Computed values

Task: estimate the DFT-r2SCAN result for intermetallic Cr$_{2}$Pd$_{9}$Bi (space group P4/mmm, tetragonal).
Answer: principal EFG component V$_{zz}$ at the Bi site 3.96 ×10²¹ V/m², η$_{Q}$(Bi) 0.00, Bi NQCC (absolute value) 40.4 MHz and frequency of the uppermost Bi NQR line 6.73 MHz

Task: estimate the DFT-r2SCAN result for intermetallic Rh$_{3}$PtGa$_{4}$ (space group I4/mmm, tetragonal).
Answer: principal EFG component V$_{zz}$ at the Ga site -1.17 ×10²¹ V/m², η$_{Q}$(Ga) 0.63, Ga NQCC (absolute value) 4.84 MHz and frequency of the uppermost Ga NQR line 2.58 MHz

Q: What does DFT-r2SCAN give for Sr2MgPd3Ge4 (space group P-4m2)?
A: The principal EFG component V$_{zz}$ at the Sr site is 2.77 ×10²¹ V/m², the η$_{Q}$(Sr) is 0.26, the Sr NQCC (absolute value) is 20.5 MHz, the frequency of the uppermost Sr NQR line is 3.39 MHz, the principal EFG component V$_{zz}$ at the Mg site is -0.12 ×10²¹ V/m² and the η$_{Q}$(Mg) is 0.00.

Task: estimate the r²SCAN+rVV10 result for Ca$_{3}$P (calcium phosphide) (space group P2$_{1}$/m, monoclinic).
Answer: principal EFG component V$_{zz}$ at the P site -2.81 ×10²¹ V/m²

Task: estimate the r²SCAN+rVV10 result for Cs2CoSe2 (space group Ibam).
Answer: principal EFG component V$_{zz}$ at the Cs site -5.17 ×10²¹ V/m², η$_{Q}$(Cs) 0.44, Cs NQCC (absolute value) 0.428 MHz, frequency of the uppermost Cs NQR line 0.090 MHz, principal EFG component V$_{zz}$ at the Co site -2.04 ×10²¹ V/m² and η$_{Q}$(Co) 0.68

Q: What does r²SCAN+rVV10 give for C19H15NO4 (space group P-1)?
A: The principal EFG component V$_{zz}$ at the N site is -8.15 ×10²¹ V/m², the η$_{Q}$(N) is 0.14, the N NQCC (absolute value) is 4.03 MHz and the frequency of the uppermost N NQR line is 3.17 MHz.

Task: estimate the DFT-r2SCAN result for K$_{3}$Ag$_{4}$F$_{12}$ (potassium silver fluoride) (space group Im-3, cubic).
Answer: principal EFG component V$_{zz}$ at the K site -0.69 ×10²¹ V/m², η$_{Q}$(K) 0.84, K NQCC (absolute value) 1.01 MHz, frequency of the uppermost K NQR line 0.560 MHz, principal EFG component V$_{zz}$ at the Ag site -0.79 ×10²¹ V/m² and η$_{Q}$(Ag) 0.00

Task: estimate the DFT-r2SCAN result for copper cadmium germanium selenide (space group Pc, monoclinic).
Answer: principal EFG component V$_{zz}$ at the Cd site -2.03 ×10²¹ V/m², η$_{Q}$(Cd) 0.68, principal EFG component V$_{zz}$ at the Ge site -0.77 ×10²¹ V/m², η$_{Q}$(Ge) 0.68, Ge NQCC (absolute value) 3.65 MHz and frequency of the uppermost Ge NQR line 0.585 MHz

Task: estimate the r²SCAN+U result for AgNiScF$_{6}$ (silver nickel scandium fluoride) (space group P-31c, trigonal).
Answer: principal EFG component V$_{zz}$ at the Ag site -0.35 ×10²¹ V/m², η$_{Q}$(Ag) 0.00, principal EFG component V$_{zz}$ at the Ni site 0.39 ×10²¹ V/m², η$_{Q}$(Ni) 0.00, Ni NQCC (absolute value) 1.53 MHz and frequency of the uppermost Ni NQR line 0.765 MHz

Task: estimate the DFT-r2SCAN result for NaThO(AsO4) (space group No. 15).
Answer: principal EFG component V$_{zz}$ at the Na site -2.37 ×10²¹ V/m², η$_{Q}$(Na) 0.40, Na NQCC (absolute value) 5.95 MHz, frequency of the uppermost Na NQR line 3.06 MHz, principal EFG component V$_{zz}$ at the Th site -41.7 ×10²¹ V/m² and η$_{Q}$(Th) 0.26

Task: estimate the r²SCAN+rVV10 result for SnBiP (tin bismuth phosphide) (space group C2/m, monoclinic).
Answer: principal EFG component V$_{zz}$ at the P site -4.60 ×10²¹ V/m² and η$_{Q}$(P) 0.90

Task: estimate the DFT-r2SCAN result for La3Ni2Zn (space group P21/c).
Answer: principal EFG component V$_{zz}$ at the Zn site 2.97 ×10²¹ V/m², η$_{Q}$(Zn) 0.76, Zn NQCC (absolute value) 8.76 MHz and frequency of the uppermost Zn NQR line 2.41 MHz